DFT results

DFT (r2SCAN) predicts that the Y-Ir-Al compound Y2Ir2Al in Immm, No. 71 has an elastic tensor component C44 of 21.0 GPa, an elastic tensor component C55 of 36.4 GPa and an elastic tensor component C66 of 62.5 GPa.
r2SCAN+rVV10 with HSE06 band edges predicts that Im-3m W(100) on P3121 Te(10-10) (remark: this method failed a lab check: a barrier's change between two metals on one substrate) has an n-type Schottky barrier of 0.31 eV and a p-type Schottky barrier of 0.10 eV.
r2SCAN+rVV10 gives Cr2ZrTe4 (chromium zirconium telluride) in C2/m, No. 12 a principal component of the electric field gradient at the chromium site of 0.39 ×10²¹ V/m², a η of the EFG at Cr of 0.46, an unsigned quadrupole coupling constant (QCC) of Cr of 1.41 MHz, a frequency of the uppermost Cr NQR line of 0.729 MHz, a principal component of the electric field gradient at the zirconium site of 2.50 ×10²¹ V/m² and a η of the EFG at Zr of 0.23.
r2SCAN with HSE06 band edges gives Al at the Hf position in Ruddlesden-Popper Sr2HfO4 in I4/mmm, No. 139 (remark: further charges may be stable; The perfect crystal gains by a distortion that a defect or a carrier set off in another calculation, so it is probably unstable at 0 K, and these numbers are for the undistorted form) an emission linewidth at 300 K for electron capture by the 0 charge state of 0.74 eV.
r2SCAN+rVV10 predicts that FrCuCrTe3 in P21/m has a formation energy per atom of -0.58 eV per atom.
DFT (r2SCAN) gives ZrNiAuSi2 (zirconium nickel gold silicide) in I-4m2, No. 119 a bulk modulus of 168 GPa.
DFT (r2SCAN) gives the (100) surface of CsB9H14 in P-1 (ending in H (out of CsH) over half a plane of H, half a plane of H, Cs (out of CsH) and B) a surface energy of 0.12 J/m^2.
DFT (r2SCAN) predicts that Ba2TmCu4O8 in Cmmm has a shear modulus μ of 51.0 GPa, a modulus of elasticity in tension of 134 GPa, a negative ratio of transverse to axial strain of 0.31, a D_calc of 6.88 g/cm^3, a bulk modulus B of 111 GPa and a universal anisotropy of 2.0.
DFT (r2SCAN) gives the Ba-Ag-Al compound Ba6Ag2Al in Immm, No. 71 a d_NN(Ag–Ag) of 2.84 angstrom, a minimum Ba–Ag interatomic distance of 3.40 angstrom and a minimum Ba–Al interatomic distance of 3.64 angstrom.
r2SCAN+rVV10 shifted to the HSE06 gap predicts that C16H16CuN2O5 in P-1, No. 2 has a refractive index n (λ → ∞) of 1.72, a high-frequency dielectric constant ε_∞ of 2.97, a refractive index at 589 nm of 1.76, a Δn (long-wavelength limit) of 0.227, a 589 nm birefringence of 0.252 and an Abbe number of 28.
PET-OMat-S (machine-learned potential) gives Rb2Sc2Bi2S in I4/mmm a bulk modulus of 23 GPa.
DFT (r2SCAN) predicts that the Ru-Rh-Pt compound Ru2Rh2Pt in P-3m1, No. 164 (remark: metallic, and in good metals electrons carry most of the heat) has a ratio of bulk to shear moduli (K/G) of 1.96, a P-wave velocity V_P of 5.89 km s⁻¹, a transverse sound velocity of 3.24 km s⁻¹, a mean acoustic wave velocity of 3.62 km s⁻¹, a Debye characteristic temperature of 447 K and a theoretical minimum κ_L of 1.2 W m-1 K-1.
DFT (r2SCAN) gives K2Ca6Si4O15 in P2/c, No. 13 an electron effective mass m_e* at 23° from a of 0.47 m₀, a b-axis electron effective mass of 0.48 m₀ and a m_e* along [101] of 0.52 m₀.
DFT (r2SCAN) predicts that Fe3Co2Ga3 in R3m has a formation energy per atom of -0.07 eV per atom.
DFT-PBEsol gives the Mo-Ru compound Mo5Ru in P4/mmm, No. 123 an atomic volume of 15.1 Å3/atom.
hybrid DFT (HSE06) gives Zr6O11 (zirconium oxide) in Pmm2, No. 25 a high-frequency dielectric constant ε_∞ of 6.03, a refractive index n of 2.45, an optical anisotropy Δn of 0.321, a sub-bandgap reflectance of 0.177 and an electronic polarizability volume of 30.2 Å³ per formula unit.